crystal & symmetry & system & theory & remark & result \\
\hline
tetragonal CdCo2P2 (cadmium cobalt phosphide) & No. 139 & +0.75% (100) biaxial strain & DFT (PBEsol) & - & lowest Γ-point phonon frequency excluding acoustic modes (imaginary reported as negative) 113.5 cm⁻¹ \\
MgPt5As & P4/mmm & - & vdW-DF-C09 & - & ΔEf -0.4 eV/atom \\
rhombohedral InGeTe3 & No. 148 & -1.5% (0001) biaxial strain & HSE06+D3 & - & calculated lowest direct bandgap 1.202 eV; E_strain 4.815 meV/atom; average in-plane normal stress (+ tensile, − compressive) -1.534 GPa \\
tetragonal Fr-In-Ga compound Fr3InGa8 & No. 119 & - & r2SCAN meta-GGA & - & energy above the convex hull 0.0 meV/atom; ρ_calc 6.58 g/cc; E_form (SOC) -0.186 eV/atom \\
La3MnAlS7 & P63 & at 300 K & r2SCAN meta-GGA & - & lattice thermal conductivity 1.8 W/m-K; isotopically pure κph 1.8 W/m-K; κL at 100 nm grain size 1.2 W/m-K; phonon thermal diffusivity Dph 1.1 mm²/s; heat capacity at constant volume (Cv) 1.64 MJ/(m³ K); anharmonic linewidth/frequency (heat-capacity-weighted, %) 2.4 \\
hexagonal Ca3MgAl3Ge2 (calcium magnesium aluminum germanide) & No. 189 & - & r2SCAN meta-GGA & - & imaginary part of the interband dielectric function at 3 eV 15; imaginary part of the interband dielectric function at 5 eV 4.6 \\
monoclinic FeTa2S6 (iron tantalum sulfide) & No. 12 & neutral point defect V_{Ta}, 27-atom supercell, referenced to the pure elements & DFT-LDA & doubtful: it includes the strain energy of another functional's geometry & E_form 6.0 eV \\
cubic Ti7NbN8 (titanium niobium nitride) & No. 225 & - & r2SCAN meta-GGA & - & superconducting pairing gap 3.0 meV; relative variation of the superconducting energy gap Δ 37 %; λL 40 nm; ξ 23 nm; phonon-enhanced Sommerfeld coefficient 30 mJ/(K² mol of formula units); DOS at EF summed over both spin channels 0.40 per eV per atom \\
hexagonal RbMg(CO3)F & No. 189 & - & r2SCAN meta-GGA & - & calculated band gap 5.6 eV \\
PtAs2 & Pa-3 & at 600 K & r2SCAN meta-GGA & - & lattice thermal conductivity 13 W/m-K; isotopically pure κph 13 W/m-K; κL at 100 nm grain size 7.2 W/m-K; phonon thermal diffusivity Dph 5.8 mm²/s; heat capacity at constant volume (Cv) 2.25 MJ/(m³ K); anharmonic linewidth/frequency (heat-capacity-weighted, %) 0.53 \\
tetragonal SmCo4B4 (samarium cobalt boride) & No. 86 & - & r2SCAN meta-GGA & - & elastic constant C11 337 GPa; elastic constant C12 132 GPa; elastic constant C13 113 GPa; elastic constant C33 488 GPa; elastic constant C44 111 GPa; elastic constant C66 122 GPa \\
rhombohedral LaCoH6 (lanthanum cobalt hydride) & No. 166 & - & DFT (PBEsol) & - & Hill shear modulus 50.84 GPa; VRH-averaged elastic modulus E 125.0 GPa; c11 164.1 GPa; c12 41.96 GPa; c13 41.90 GPa; c33 119.9 GPa \\
cubic Rb6MgCl8 (rubidium magnesium chloride) & No. 225 & - & r2SCAN+rVV10 shifted to the HSE06 gap & - & refractive index extrapolated to infinite wavelength 1.53; high-frequency dielectric constant 2.33; n(589 nm) 1.54; νd 51; E_onset (direct absorption, α = 1/μm) 6.00 eV; calculated onset–gap separation (E_onset − E_gap) 0.11 eV \\
monoclinic Sr-Mg-Pd compound Sr2MgPd2 & No. 12 & - & r2SCAN meta-GGA & - & ħω_p 3.16 eV; Fermi-surface rms average of vF 4.79 ×10⁵ m/s; ρλ 25.4 ×10⁻¹⁶ Ω m²; plasma frequency along the direction where it is lowest 2.91 eV; maximum plasma energy ħω_p 3.58 eV; ρλ along the most favorable axis 22.1 ×10⁻¹⁶ Ω m² \\
hexagonal Sr-Au-Al compound SrAuAl & No. 187 & - & r2SCAN meta-GGA & - & reflectivity (450 nm) 61 %; reflectivity (550 nm) 60 %; reflectivity (633 nm) 68 %; reflectivity (650 nm) 69 % \\
C7H2N4O4 & P21/c & - & r2SCAN+rVV10 & - & energy above the convex hull 708 meV/atom; cohesive energy 5.12 eV/atom; ρ_calc 1.79 g/cc \\
diamond cubic Si & No. 227 & Al_{Si}–Au_{Si} & HSE06 hybrid DFT & shallow levels aren't counted & highest charge state in which the defect is stable 1 e; min. stable charge state -2 e \\
PtO2 on WSe2 & - & - & r2SCAN+rVV10 with HSE06 band edges & - & electron barrier from WSe2 into PtO2 -1.10 eV \\
TiAl3-type NbGa3 & - & spin-orbit: if heavy & r2SCAN meta-GGA & - & ρph(300 K) along the best-conducting direction (r2SCAN, SOC-corrected where applicable) 24.76 μΩ cm; maximum-to-minimum directional resistivity ratio from r2SCAN with any spin-orbit coupling correction 1.06; electrical resistivity due to phonon scattering at 77 K in the Ziman approximation, using r2SCAN with any correction for spin-orbit interaction 3.05 μΩ cm; r2SCAN phonon-limited temperature coefficient of resistivity α at 300 K with any correction for spin-orbit coupling 0.379 % per K; r2SCAN Drude scattering time τ of electrons at 300 K, including any SOC correction 42.6 fs; r2SCAN plasma energy including any spin-orbit correction 2.13 eV \\
orthorhombic Ta-Zn-Al compound Ta2ZnAl & No. 38 & +3% (001) biaxial strain & PET-MAD-S 1.6 (machine-learned potential) & - & lowest Γ-point phonon frequency excluding acoustic modes (imaginary reported as negative) 75.55 cm⁻¹ \\
monoclinic MnSn5Br12 (manganese tin bromide) & No. 12 & - & r2SCAN+U+rVV10 & - & ΔEf -0.9 eV/atom \\
SrRh2Si2 & Fddd & - & r2SCAN meta-GGA & - & elastic constant C11 125 GPa; elastic constant C12 63.0 GPa; elastic constant C13 99.6 GPa; elastic constant C22 218 GPa; elastic constant C23 88.5 GPa; elastic constant C33 206 GPa \\
tetragonal Y-Zn-Ga compound Y3Zn2Ga & No. 123 & (1 1 0) surface, 7.5 Å thick film & HSE06 hybrid DFT & - & work function Φ 3.7 eV \\
orthorhombic Rb2KGaAs2 (rubidium potassium gallium arsenide) & No. 72 & - & r2SCAN+rVV10 & - & average Bader charge of Rb 0.73 e; average Bader charge of K 0.71 e; average Bader charge of Ga 0.59 e; average Bader charge of As -1.38 e \\
monoclinic LiCrV2O7 (lithium chromium vanadium oxide) & No. 5 & - & r2SCAN+U & - & m(Cr) 2.35 μB; m(V) 0.07 μB \\
triclinic ordered Sb2Se2.625S0.375 & No. 2 & n-type carriers & r2SCAN with spin–orbit coupling & The undoped crystal's own electrons and holes change the coefficient by 10 μV/K or more up to 10¹⁸ per cm³ at 900 K, and the second set's often at heavier doping and lower temperature too. Those values hang on the gap, and on giving electrons and holes the same relaxation time. r2SCAN usually makes a gap too narrow & Seebeck coefficient at 600 K and a carrier concentration of 1e+18 cm⁻³ -587 μV/K; Seebeck coefficient at 600 K and a carrier concentration of 1e+19 cm⁻³ -389 μV/K; Seebeck coefficient at 600 K and a carrier concentration of 1e+20 cm⁻³ -197 μV/K; Seebeck coefficient at 600 K and a carrier concentration of 1e+21 cm⁻³ -35 μV/K \\
monoclinic YbBiO4 (ytterbium bismuth oxide) & No. 13 & - & HSE06 hybrid DFT & - & calculated band gap 1.9 eV \\
amorphous Ge-Se-Sb (39 at.% Se and 12 at.% Sb, balance Ge) & - & - & r2SCAN+rVV10 & a learned potential made the glass & volumetric mass density 5.053 g/cc; Young's modulus of elasticity 36.426 GPa; average atomic coordination 3.130; bond length (mean) 2.524 Å; formation energy -0.048 eV/atom \\
LaPd3Au2 & P6/mmm & - & r2SCAN meta-GGA & - & modulus of rigidity (G) 49.4 GPa; Young's modulus of elasticity 132 GPa; Poisson's coefficient ν 0.34; ρ_calc 12.1 g/cc; bulk modulus −V(∂P/∂V) 133 GPa; universal elastic anisotropy index 0.20 \\
perovskite NaMgH3 & - & - & r2SCAN meta-GGA & - & mean on-site interatomic force constant (IFC) for Na 36 N/m; mean on-site interatomic force constant (IFC) for Mg 120 N/m; mean on-site interatomic force constant (IFC) for H 55 N/m \\
tetragonal FrNa2NbS4 (francium sodium niobium sulfide) & No. 121 & - & r2SCAN+rVV10 shifted to the HSE06 gap & - & E_onset (direct absorption, α = 1/μm) 3.19 eV; calculated onset–gap separation (E_onset − E_gap) 0.09 eV; E_onset (direct absorption, α = 10/μm) 3.51 eV; 589 nm absorption coefficient due to k-conserving transitions 0.00 per μm; photovoltaic efficiency limit of a 0.5 μm film from direct optical transitions 2.8 % \\
orthorhombic La-Ag-Sn compound La2AgSn3 & No. 69 & - & r2SCAN meta-GGA & - & ρλ along the worst axis 46.3 ×10⁻¹⁶ Ω m² \\